Crystal, Space group, System, Functional, Remark, Result
Fe2SnP, Pmmn, -, DFT (r2SCAN), -, magnetization M 0.0 Bohr magnetons per atom
CuZn2AlTe4, I-42m, "Mg on Al's site, in the growth that favours it most", r²SCAN+rVV10 with HSE06 band edges, -, formation energy (EF = Eg/2) -0.14 eV
nickel palladium arsenide NiPdAs₄, #14, -, DFT (r2SCAN), -, E_form -0.3 eV atom⁻¹
strontium calcium sulfide SrCa₃S₄, #123, -, DFT (r2SCAN), -, elastic stiffness constant C11 109 GPa; elastic stiffness constant C12 43.3 GPa; elastic stiffness constant C13 22.4 GPa; elastic stiffness constant C33 131 GPa; elastic stiffness constant C44 33.2 GPa; elastic stiffness constant C66 54.1 GPa
HfTi₃Si₂C₆, #156, "neutral silicon-on-titanium antisite defect (site 3 of 3), vs. pure elements, 48 atoms/cell", hybrid DFT (HSE06), doubtful: it includes the strain energy of another functional's geometry, defect formation enthalpy ΔHf 0.8 eV
C₁₀H₄₀Mn₂N₁₀S₆Sn₂, #2, -, r²SCAN+rVV10, -, Sn 5s PDOS per atom integrated over occupied states 1.2; occupied Sn 5s band centre relative to the VBM -9.06 eV; Sn 5p PDOS per atom integrated over occupied states 1.4; occupied Sn 5p band centre relative to the VBM -3.84 eV; C 2p PDOS per atom integrated over occupied states 2.8; occupied C 2p band centre relative to the VBM -6.81 eV
CdZn₂STe₂, #119, -, DFT-PBEsol, -, directional harmonic mean hole mass ⟨1/mh*⟩⁻¹ 0.185 m0; Hill-averaged shear modulus GH 20.64 GPa; isotropic Young's modulus in the Voigt–Reuss–Hill (VRH) scheme 54.84 GPa; second-order elastic constant C11 87.62 GPa; second-order elastic constant C12 28.31 GPa
VSi₆C₆HS₂, #156, -, DFT (r2SCAN), the magnetic order is undecided, max. atomic moment 0.63 Bohr magnetons; magnetization 0.04 T; unsigned degree of spin polarisation at EF 9 %; energy advantage of parallel spin alignment over the best alternative arrangement 0.0 meV per magnetic atom
GeAsS, Pnna, -, r²SCAN+rVV10, -, DOS effective mass m*_DOS (holes) 1.8 m0; Nv at 300 K 6.1e+19 cm^-3; ΔE(VB1–VB2) 0.00 eV
Sc₂MgIr₃ intermetallic, #65, -, DFT (r2SCAN), -, average Bader volume of Sc 9.2 Å^3; average Bader volume of Mg 5.0 Å^3; average Bader volume of Ir 24.0 Å^3
SnS, Cmcm, holes, HSE06 with spin–orbit coupling, -, absolute Seebeck coefficient S(T = 900 K) at doping level N = 1e+18 cm⁻³ 698 μV/K; absolute Seebeck coefficient S(T = 900 K) at doping level N = 1e+19 cm⁻³ 508 μV/K; absolute Seebeck coefficient S(T = 900 K) at doping level N = 1e+20 cm⁻³ 310 μV/K; absolute Seebeck coefficient S(T = 900 K) at doping level N = 1e+21 cm⁻³ 122 μV/K
manganese aluminum tin oxide MnAl₂SnO₆, #146, -, MACE-MPA-0 (machine-learned potential), -, cell volume per atom 10 Å^3/atom
m-hafnia, -, barium substituting for hafnium adjacent to lutetium substituting for hafnium, hybrid DFT (HSE06), the host may rearrange around Ba_Hf–Lu_Hf(-1), total magnetisation (charge state -1) 0 Bohr magnetons
lanthanum uranium titanium oxide LaUTiO₆, #163, -, r²SCAN+U, -, depth of the other spin channel's band edge below the valence band maximum 1.20 eV; width of the fully spin-polarized energy window above the CBM 0.18 eV
nickel selenate, #63, (111) slab, r²SCAN+U, -, surface energy per unit area 0.7 J/m^2
AcCoIO₆, #149, -, DFT (r2SCAN), -, Co 3d PDOS per atom integrated over occupied states 7.2; occupied Co 3d band centre relative to the VBM -2.05 eV; Ac 6d PDOS per atom integrated over occupied states 0.9; occupied Ac 6d band centre relative to the VBM -4.78 eV; Ac 5f PDOS per atom integrated over occupied states 0.4; occupied Ac 5f band centre relative to the VBM -4.16 eV
MnAuNbS4, I222, -, HSE06+D3, -, magnetization M 0.0 Bohr magnetons per atom
cesium tungsten oxide CsW₂O₆, #227, -, DFT (r2SCAN), -, density 7.18 g/cm3; signed distance to the hull of all other phases (positive above) 28 meV atom⁻¹; cohesive energy per atom 6.09 eV atom⁻¹; D(EF) 0.49 per eV per atom
Ca2RhCuGa, Imm2, -, OFR2, -, cell volume per atom 20 Å^3/atom
lanthanum magnesium antimonide La₆Mg₅Sb, #65, -, DFT (r2SCAN), -, interband ε2 at 3 eV 10; interband ε2 at 5 eV 4.7
scandium iridium aluminum silicide Sc₂Ir₅AlSi₂, #127, -, DFT (r2SCAN), -, real dielectric function ε1(633 nm) 7.6; Im(ε) at 633 nm 12
Fe₂PtAu₃Ir₂ intermetallic, #47, biaxially strained by +0.8% in the (010) plane, DFT-PBEsol, -, density of electronic states g(E) within roughly 0.2 eV on either side of the Fermi level 1.019 states/eV per atom; electron spin polarization in an energy window around EF -48.95 %; largest atomic spin magnetic moment 3.156 Bohr magnetons; E(ε) − E(0) 1.327 meV atom⁻¹; half-trace of the in-plane stress tensor (compression negative) 1.832 GPa
YScGaAl intermetallic, #216, -, DFT (r2SCAN), -, average Bader volume of Y 16.8 Å^3; average Bader volume of Sc 13.2 Å^3; average Bader volume of Ga 26.8 Å^3; average Bader volume of Al 27.4 Å^3
magnesium niobium nitride Mg₂NbN₃, #36, -, DFT (r2SCAN), -, "c-axis hole mass mh,c 0.92 m0; b-axis hole effective mass 3.7 m0; hole mass along the a-axis 4.9 m0"
Mn2N, P63/mmc, +2.4% biaxial strain in the (0001) plane, hybrid DFT (HSE06), -, min. optical phonon freq. at Γ (imag. as negative) 165.3 cm-1
Al₁₇O₂₁N₃, #1, "oxygen vacancy defect, at (0.84, 0.58, 0.82) on Wyckoff site 1a, growth optimized to form this defect", r²SCAN with HSE06 band edges, further charges may be stable, formation energy (EF = Eg/2) 1.58 eV
C₁₈H₁₆N₂S₂, #2, -, r²SCAN+rVV10, -, convex hull distance ΔE_hull 199 meV atom⁻¹; cohesive energy per atom 5.03 eV atom⁻¹; density 1.51 g/cm3
magnesium copper antimonide MgCuSb, #120, -, r²SCAN+rVV10, -, magnetization M 0.0 Bohr magnetons per atom
Rb2BaTa2O7, I4/mmm, -, hybrid DFT (HSE06), -, theoretical bandgap 3.6 eV
orthorhombic GeF₂ (100) on trigonal MgI₂ (011̄1), -, -, r²SCAN+rVV10 with HSE06 band edges, -, ΔEv (GeF₂ relative to MgI₂) -1.05 eV; ΔEc (GeF₂ relative to MgI₂) -0.05 eV
La5ScMg4, P4/mmm, -, DFT (r2SCAN), -, magnetization M 0.0 Bohr magnetons per atom
Ru(0001) on HfO2(−111) (baddeleyite structure), -, -, r²SCAN+rVV10, -, separation between the metal and substrate slabs 1.89 Å